Calculated properties

Sc2Ni2Sn in P4/mbm
functional: r2SCAN+rVV10
unit cell volume (Z = 2): 166.4 Å³

Ag2Sb in Fm-3m
functional: r2SCAN
unit cell volume (12 atoms): 278.7 Å³
volume per atom: 23.22 Å³

wurtzite gallium arsenide
functional: WC
conventional cell volume (4 atoms): 92.04 Å³

tetragonal O4Ra2Zr in I4/mmm, no. 139
functional: PBEsol
unit cell volume (14 atoms): 244.4 Å³

tetragonal LiSe2Tl in I-42d, no. 122
functional: PBE
volume of the unit cell: 451.4 Å³
number of atoms in the cell: 16

gamma-Nb4N3 in I4/mmm
functional: r2SCAN
volume of the conventional unit cell: 166.5 Å³
number of atoms in the cell: 14

trigonal Mg4S2SeTe in P3m1, no. 156
functional: PBEsol
unit cell volume: 413.3 Å³
number of formula units Z: 2

scheelite-type calcium molybdate in I4_1/a, no. 88
functional: PBEsol
unit cell volume: 306.9 Å³
number of atoms in the cell: 24

tetragonal tungsten trioxide in P4/nmm, no. 129
functional: PBE
volume of the unit cell: 114.7 Å³
number of formula units Z: 2

trigonal CGe4Si in P3m1, no. 156
functional: r2SCAN
unit-cell volume (6 atoms): 112.4 Å³
volume per atom: 18.73 Å³

orthorhombic Al3Sb3Se2Zn2 in Imm2, no. 44
functional: HSE06
conventional cell volume (Z = 2): 538.0 Å³

rhombohedral Al3InPSb3 in R3m, no. 160
functional: PBEsol
volume of the unit cell (hexagonal axes): 678.4 Å³
number of formula units Z: 3

tetragonal SrTe3 in P-42_1m, no. 113
functional: r2SCAN+rVV10
conventional cell volume: 263.4 Å³
number of formula units Z: 2
volume per atom: 32.93 Å³

tetragonal LiMgP in P4/nmm, no. 129
functional: LAK
cell volume V (Z = 2): 111.4 Å³
volume per atom: 18.57 Å³

orthorhombic C2NZr3 in Immm, no. 71
functional: PET-OMAD-S (machine-learned potential)
volume of the conventional unit cell (12 atoms): 148.8 Å³
volume per atom: 12.40 Å³

trigonal Al2AsInSr in P3m1, no. 156
functional: MACE-MPA-0 (machine-learned potential)
unit cell volume (5 atoms): 131.9 Å³

trigonal Si11Sn in P3m1, no. 156
functional: r2SCAN
unit-cell volume (12 atoms): 253.9 Å³

ZrTaRu in I4mm
functional: SOGGA
conventional cell volume (6 atoms): 103.0 Å³

tetragonal CsGe2Ir12Sc4Zn2 in I4/mmm, no. 139
functional: r2SCAN
unit cell volume: 728.3 Å³
number of formula units Z: 2

monoclinic InN6Sc5 in C2/m, no. 12
functional: PBEsol
unit cell volume (Z = 2): 272.9 Å³
volume per atom: 11.37 Å³

MgCd4O5 in P63mc
functional: SevenNet-l3i5 (machine-learned potential)
unit cell volume: 323.3 Å³
number of atoms in the cell: 20
volume per atom: 16.16 Å³

orthorhombic NRhZr3 in Cmcm, no. 63
functional: r2SCAN
volume of the unit cell (Z = 4): 337.0 Å³

rhombohedral AlAs3In3N in R3m, no. 160
functional: MACE-MPA-0 (machine-learned potential)
unit cell volume (hexagonal axes, Z = 3): 586.2 Å³

hexagonal CsKLi12S7 in P-6, no. 174
functional: r2SCAN
cell volume (21 atoms): 357.0 Å³